Calculations on the neutral Y vacancy (V_Y) in trigonal Y₃IrRhPtZn₃ in #143 (27 atoms per supercell) with MS1 yield a density of states within about 0.4 eV of the Fermi energy of 0.455 states/eV per atom.
With r2SCAN, we obtain for tetragonal CoNiZn₂ in #123 a unit-cell edge length a of 2.684 Å, a lattice parameter c of 6.597 Å, a density ρ of 8.680 g/cm^3 and an average nearest-neighbor distance of 2.497 Å.
With r2SCAN, we obtain for orthorhombic HfNiRhAu in #47 an average QTAIM atomic volume of Hf of 12.1 Å^3, an average QTAIM atomic volume of Ni of 12.5 Å^3, an average QTAIM atomic volume of Rh of 16.8 Å^3 and an average QTAIM atomic volume of Au of 18.9 Å^3.
With r2SCAN+rVV10 shifted to the HSE06 gap, we obtain for Bi4Te3Se3 in R3m a calculated absorption onset energy minus bandgap of 0.26 eV, a direct optical absorption onset E_onset at 10 μm⁻¹ of 1.58 eV, a direct contribution to the absorption coefficient at 589 nm of 38 per μm and an ideal solar conversion efficiency of a 0.5 micron thick PV cell without phonon-assisted absorption of 16.9 %.